Computed values

r2SCAN+rVV10 run on Mo-Ru-Ni compound Mo2Ru3Ni (P3m1) finished: unit cell volume (Z = 1) = 82.00 Å³
r2SCAN+rVV10 run on HgGeTe (P3m1) finished: unit cell volume = 81.27 Å³, number of atoms in the cell = 3
r2SCAN run on Mg4MnPd5 (P4/mmm) (remark: not the ground state) finished: unit cell volume (Z = 1) = 155.5 Å³
r2SCAN+rVV10 run on lithium beryllium tin fluoride (LiBeSnF7) (P2_1/c) finished: unit cell volume = 640.4 Å³, number of atoms in the cell = 40